Calculated properties

Compound, Symmetry, Functional, Lowest optical phonon frequency at Γ (imaginary shown as negative) [cm^-1], Orientation-averaged phonon thermal conductivity at 300 K [W m-1 K-1], Orientation-averaged phonon thermal conductivity at 300 K for isotopically pure material [W m-1 K-1]
InGaAl2N4, Pmm2, DFT (PBEsol), 118.9, 79.94, 81.57